Computed values

- Y₂ScAlO₆ (C2/m): CAM-B3LYP mean atomic volume 11.3 A^3/atom
- InSbS (R3̄m): r2SCAN+rVV10 mass per unit volume 5.02 g cm⁻³, decomposition energy ΔEd (compound minus competing phases) 69 meV/atom, cohesive energy 3.26 eV per atom
- BaSrMg₂O₈ (C2), 2/2 SL: PBEsol ΔHf -1.74 eV per atom
- HfSeS on HfS2: r2SCAN+rVV10 with HSE06 band edges (remark: this method failed a lab check: barrier for holes) VBO (HfS₂ − HfSeS) -0.740 eV